## MoTa2AlC3 (Cm)
PBEsol results
unit cell volume (Z = 2): 160.2 Å³

## CoFe (Cmmm)
EAM (force field) results
unit cell volume: 45.41 Å³
number of atoms in the cell: 4
volume per atom: 11.35 Å³

## Ni6Au2Sn4BiSb (P1)
PBEsol results
unit cell volume (Z = 1): 242.1 Å³

## ScPd2CuGa2 (P-3m1)
PBEsol results
unit cell volume (6 atoms): 91.13 Å³

## Na3Pt2 (R-3c)
r2SCAN results
unit cell volume (hexagonal axes, 30 atoms): 630.3 Å³

## CaCu2O4 (P4/mnc)
r2SCAN results
unit cell volume (14 atoms): 175.1 Å³

## La5BiAs4 (I4/mmm)
r2SCAN+rVV10 results
unit cell volume: 616.6 Å³
number of formula units Z: 2

## Hf2H4Se3S (Cm)
r2SCAN+D3(BJ)-ATM results
unit cell volume (Z = 2): 420.0 Å³

## cerium(III) vanadate (CeVO4) (I41/amd)
optB86b-vdW results
unit cell volume (24 atoms): 344.6 Å³
volume per atom: 14.36 Å³

## LiAgCuBr4 (Imma)
r2SCAN+U+rVV10 results
unit cell volume (Z = 4): 646.8 Å³

## Pb2Cd2STe3 (C2/m)
r2SCAN results
unit cell volume: 469.6 Å³
number of atoms in the cell: 16

## Rb5NaO2Te (P4/mmm)
HISS results
unit cell volume: 316.5 Å³
number of atoms in the cell: 9
volume per atom: 35.16 Å³

## Ta4NbW3Ir2 (Amm2)
HSE06 results
unit cell volume: 329.8 Å³
number of atoms in the cell: 20
volume per atom: 16.49 Å³

## tantalum iridium tetratelluride (TaIrTe4) (Pmn21)
r2SCAN+rVV10 results
unit cell volume (24 atoms): 641.5 Å³

## Pb4P (I4/mmm)
PET-MAD-S 1.6 (machine-learned potential) results
unit cell volume (10 atoms): 289.3 Å³

## La3Ni2Cu9 (Immm)
r2SCAN results
unit cell volume (28 atoms): 461.7 Å³

## YNiSn (P-62m)
r2SCAN results
unit cell volume: 178.4 Å³
number of formula units Z: 3

## H6Si2O (I41md)
PBE results
unit cell volume: 725.8 Å³
number of formula units Z: 4

## Co5Si (Amm2)
r2SCAN results
unit cell volume: 128.4 Å³
number of formula units Z: 2

## half-Heusler titanium nickel stannide
PBEsol results
unit cell volume: 202.1 Å³
number of formula units Z: 4

## TaFePt2 (I4/mmm)
r2SCAN results
unit cell volume (Z = 2): 119.0 Å³

## calcium magnesium silicide (CaMgSi) (Pnma)
vdW-DF-cx results
unit cell volume (12 atoms): 269.8 Å³

## Ta2Ag9Ni (P4/mmm)
PBEsol results
unit cell volume: 197.6 Å³
number of atoms in the cell: 12

## CsSmMnSe3 (Cmcm)
PBE results
unit cell volume (24 atoms): 778.3 Å³